Task: estimate the r2SCANh result for TlHgCl3 (Pnma).
Answer: unit cell volume (Z = 4) 572.6 Å³ and volume per atom 28.63 Å³

Q: What does HSE06 hybrid DFT give for Lu$_2$C (lutetium carbide) (P$\bar{3}$m1)?
A: The unit cell volume (3 atoms) is 64.26 Å³ and the volume per atom is 21.42 Å³.

Q: What does r2SCAN0 give for alpha-ThSi2-type LaSi$_2$?
A: The unit cell volume (12 atoms) is 261.6 Å³.

Task: estimate the HSE06 hybrid DFT result for the Mn-Ni-Ga compound MnNi$_3$Ga$_2$ (P$\bar{3}$m1) (remark: doubtful).
Answer: unit cell volume (6 atoms) 74.35 Å³ and volume per atom 12.39 Å³

Q: What does PET-OMAD-S+D3(BJ) (machine-learned potential) give for MgZn$_3$Se$_3$Te (P3m1)?
A: The unit cell volume is 191.0 Å³ and the number of formula units Z is 1.

Task: estimate the r2SCAN meta-GGA result for Ba6Si2O (P21/c).
Answer: unit cell volume (18 atoms) 678.4 Å³ and volume per atom 37.69 Å³

Q: What does r2SCAN meta-GGA give for the Fe-Mn-Co-Pt compound Fe$_4$Mn$_2$CoPt (P4/mmm)?
A: The unit cell volume is 101.7 Å³, the number of formula units Z is 1 and the volume per atom is 12.72 Å³.

Q: What does r2SCAN meta-GGA give for the Pd-Ga compound Pd$_2$Ga$_3$ (C2/m)?
A: The unit cell volume (10 atoms) is 162.4 Å³.

Q: What does r2SCAN+rVV10 give for CsYbBr$_3$ (cesium ytterbium bromide) (Pm$\bar{3}$m)?
A: The unit cell volume is 180.5 Å³ and the number of atoms in the cell is 5.

Q: What does r2SCAN meta-GGA give for Cr$_2$B (chromium boride) (Pnma)?
A: The unit cell volume (12 atoms) is 114.2 Å³.

Task: estimate the r2SCAN meta-GGA result for In6Al2Sb3As5 (R3m).
Answer: unit cell volume (hexagonal axes) 1416 Å³, number of atoms in the cell 48 and volume per atom 29.50 Å³

Task: estimate the DFT (PBE) result for ZrVSi$_2$ (zirconium vanadium silicide) (Pmc2$_1$).
Answer: unit cell volume (8 atoms) 125.4 Å³ and volume per atom 15.67 Å³

Task: estimate the r2SCAN meta-GGA result for B2 TiRu.
Answer: unit cell volume 29.00 Å³ and number of atoms in the cell 2

Task: estimate the r2SCAN meta-GGA result for ScBe$_2$CN (P3m1).
Answer: unit cell volume (5 atoms) 43.35 Å³

Task: estimate the r2SCAN meta-GGA result for RbIF$_4$ (C2/c).
Answer: unit cell volume 477.8 Å³ and number of formula units Z 4

Task: estimate the r2SCAN meta-GGA result for cubic perovskite SrSiO$_3$.
Answer: unit cell volume 48.94 Å³ and number of atoms in the cell 5